Calculated properties

Compound; Symmetry; experimental value; Method; Result
SP2O6F2; P-3; -; rVV10; "elastic stiffness coefficient c13 14.97 GPa; elastic stiffness coefficient c33 31.16 GPa; elastic stiffness coefficient c44 19.56 GPa; Voigt-Reuss-Hill Poisson ratio ν_VRH 0.181"
MnCo2InN; P4/mmm; -; PBEsol; "elastic stiffness coefficient c13 84.94 GPa; elastic stiffness coefficient c33 181.2 GPa; elastic stiffness coefficient c44 53.55 GPa; largest on-site spin moment 2.161 μB; MAE per atom (> 0 for easy axis) -0.052 meV atom⁻¹; K_MCA (> 0 for an easy axis) -0.752 MJ/m³"
NbPdGa; P-6m2; -; PBEsol; "elastic stiffness coefficient c13 118.0 GPa; elastic stiffness coefficient c33 258.3 GPa; elastic stiffness coefficient c44 59.34 GPa; direction-averaged Drude plasma frequency 3.051 eV; ab-plane unscreened plasma frequency 2.574 eV; bare c-axis plasma frequency ωp,c 3.832 eV"
AgCl; R3m; "AgCl (cerargyrite, Fm-3m): Poisson's ratio = 0.41; AgCl (rock salt, Fm-3m): longitudinal speed of sound = 3.132 km/s (293 K, Hill average of single-crystal constants, ultrasonic pulse), transverse speed of sound = 1.194 km/s (295 K, Hill average of single-crystal elastic constants, ultrasonic pulse)"; PBEsol; "elastic stiffness coefficient c13 36.80 GPa; elastic stiffness coefficient c33 41.29 GPa; elastic stiffness coefficient c44 1.99 GPa; Voigt-Reuss-Hill Poisson ratio ν_VRH 0.472; polycrystalline longitudinal elastic wave velocity vl 3.009 km s⁻¹; polycrystalline transverse sound velocity 0.693 km s⁻¹"
CaYTeSe; R3m; -; PBEsol; "elastic stiffness coefficient c13 44.42 GPa; elastic stiffness coefficient c33 90.77 GPa; elastic stiffness coefficient c44 50.81 GPa; direction-averaged Drude plasma frequency 3.913 eV; ab-plane unscreened plasma frequency 4.240 eV; bare c-axis plasma frequency ωp,c 3.161 eV"
Nb2AuC; R3m; -; PBEsol; "elastic stiffness coefficient c13 168.4 GPa; elastic stiffness coefficient c33 330.0 GPa; elastic stiffness coefficient c44 61.15 GPa; direction-averaged Drude plasma frequency 4.801 eV; ab-plane unscreened plasma frequency 5.015 eV; bare c-axis plasma frequency ωp,c 4.341 eV"
Sr5SSe4; I4/mmm; -; PBEsol; "elastic stiffness coefficient c13 15.41 GPa; elastic stiffness coefficient c33 109.6 GPa; elastic stiffness coefficient c44 22.23 GPa; Voigt-Reuss-Hill Poisson ratio ν_VRH 0.234; polycrystalline longitudinal elastic wave velocity vl 4.404 km s⁻¹; polycrystalline transverse sound velocity 2.594 km s⁻¹"
Ti2ZnGe; P4/mmm; -; HSE06; "elastic stiffness coefficient c13 95.47 GPa; elastic stiffness coefficient c33 204.3 GPa; elastic stiffness coefficient c44 117.0 GPa; Voigt-Reuss-Hill Poisson ratio ν_VRH 0.247; polycrystalline longitudinal elastic wave velocity vl 6.112 km s⁻¹; polycrystalline transverse sound velocity 3.542 km s⁻¹"